According to DFT (r2SCAN), cadmium sulfide (000-1) covered by pentatitanium trisilicide has an interfacial energy σ of -0.541 J m-2.

At the DFT (r2SCAN) level, TaNbAsP (Pc) shows a d_min(P–first shell) of 2.547 Å and a distance from phosphorus to the furthest atom in its first coordination sphere of 2.602 Å.

According to r²SCAN+rVV10, Sn2AgCaTe4 (P2/m) has an ε_2^inter(3 eV) of 22 and an ε_2^inter(5 eV) of 6.4.

According to r²SCAN+U, Fr3CeF6 (C2/m) has a convex hull distance ΔE_hull of 0.0 meV/atom and a density ρ of 5.78 g/cc.